compound; space group; theory; net magnetization [μB per atom]
orthorhombic Tl4Na; Immm; DFT (r2SCAN); 0.0
rhombohedral PbTlRh4Y2; R-3m; DFT (r2SCAN); 0.1